Calculations on Ho3AsSeS (space group Imm2) with r2SCAN+rVV10 (remark: 4f moments left out) yield a net magnetic moment of 0.00 μB/formula unit.
Calculations on Heusler Co2MnSi (space group Fm-3m, no. 225) with r2SCAN yield a net magnetic moment of 5.0 μB/formula unit.
With r2SCAN, we obtain for rhombohedral CsAu2Ga (space group R-3m, no. 166) a net magnetic moment of 0.00 μB/formula unit.
Calculations on La2Pd12As7 (space group P-3) with r2SCAN yield a net magnetic moment of 0.00 μB/formula unit.
With r2SCAN+rVV10, we obtain for monoclinic C12H8Cl2MnN4 (space group P21/c, no. 14) a net magnetic moment of 0.00 μB/formula unit.
Calculations on Ir3Co (space group P-6m2) with PBEsol+SOC (remark: other calculations of this phase find no net moment) yield a net magnetic moment of 1.94 μB/formula unit.
Calculations on orthorhombic TlAg2HgF8 (space group F222, no. 22) with r2SCAN yield a net magnetic moment of 0.00 μB/formula unit.
Calculations on orthorhombic In2VBr5 (space group Fmm2, no. 42) with r2SCAN+U+rVV10 yield a net magnetic moment of 0.00 μB/formula unit.
With r2SCAN, we obtain for monoclinic Ta20Si13 (space group C2/c, no. 15) a net magnetic moment of 0.00 μB/formula unit.
With r2SCAN, we obtain for orthorhombic Cs2MgSn (space group Cmcm, no. 63) a net magnetic moment of 0.00 μB/formula unit.
Calculations on trigonal Li4Re2O9 (space group P-3c1, no. 165) with r2SCAN yield a net magnetic moment of 0.00 μB/formula unit.
With PBE+U, we obtain for tetragonal Cu2MnSnO4 (space group I-42m, no. 121) (remark: another spin order may be lower) a net magnetic moment of 4.89 μB/formula unit.